DFT results

[r2SCAN] NaGdTiO4 (space group Pbcm): unit cell volume (Z = 4) = 353.4 Å³, volume per atom = 12.62 Å³
[r2SCAN] Fe5B6 (space group Cmmm): volume of the conventional unit cell (Z = 2) = 173.1 Å³
[r2SCAN] Au4In3Sb (space group Fmmm): unit cell volume = 735.4 Å³, number of atoms in the cell = 32
[r2SCAN] Cu2CdGeTe2Se2 (space group Fmm2): conventional cell volume (Z = 4) = 825.9 Å³
[r2SCANh] Li4MgNi3O8 (space group R-3m): unit cell volume (hexagonal axes) = 395.5 Å³, number of formula units Z = 3
[SOGGA11] HfRuCu4 (space group F-43m): volume of the conventional unit cell (Z = 4) = 340.3 Å³
[r2SCAN+D3(BJ)] HfNbSn2S4Se4 (space group P-1): unit cell volume = 288.1 Å³, number of formula units Z = 1
[PBEsol] In3AlP2As2 (space group R3m): volume of the conventional unit cell (hexagonal axes, 24 atoms) = 609.4 Å³, volume per atom = 25.39 Å³
[PBE] Ru2Ir3Si10 (space group I4/mmm): unit cell volume = 464.9 Å³, number of atoms in the cell = 30
[PET-MAD-S 1.6+D3(BJ) (machine-learned potential)] NaRa2O6Br (space group Fm-3m): unit cell volume = 559.1 Å³, number of atoms in the cell = 40
[PBEsol] PbCd4S3Se2 (space group C2/m): volume of the conventional unit cell = 436.1 Å³, number of atoms in the cell = 20, volume per atom = 21.80 Å³
[PBEsol] Ni2GaZn (space group P63/mmc): conventional cell volume = 100.7 Å³, number of formula units Z = 2, volume per atom = 12.58 Å³
[r2SCAN+rVV10] BaZnBiAs (space group I4/mmm): unit-cell volume (16 atoms) = 449.4 Å³, volume per atom = 28.09 Å³
[r2SCAN] Y5Pd4 (space group Cmcm): unit cell volume (36 atoms) = 877.7 Å³
[r2SCAN+U] Ba4Mn3Cr(SO4)8 (space group C2): volume of the unit cell (96 atoms) = 1381 Å³, volume per atom = 14.39 Å³
[WC] MgHg2S3 (space group Cm): cell volume V = 296.3 Å³, number of formula units Z = 2
[WC] lautite (CuAsS): unit cell volume (12 atoms) = 231.6 Å³, volume per atom = 19.30 Å³
[r2SCAN] gamma-CuTi-type ZrAg: unit cell volume (Z = 2) = 80.04 Å³
[r2SCAN] Y2Mn4Co3C3 (space group C2/c): volume of the unit cell = 598.1 Å³, number of atoms in the cell = 48
[r2SCAN] TiNbCN (space group R3m): cell volume (hexagonal axes, 12 atoms) = 125.2 Å³
[r2SCAN] cubic rubidium perchlorate (space group F-43m): unit-cell volume (24 atoms) = 440.9 Å³, volume per atom = 18.37 Å³
[r2SCAN+rVV10] cubic strontium stannate: unit cell volume = 66.61 Å³, number of formula units Z = 1
[r2SCAN+rVV10] SrSiS3 (space group P21/c): volume of the unit cell = 537.8 Å³, number of atoms in the cell = 20
[PBEsol] copper scandium oxide (space group P4/mmm): unit cell volume (4 atoms) = 40.92 Å³, volume per atom = 10.23 Å³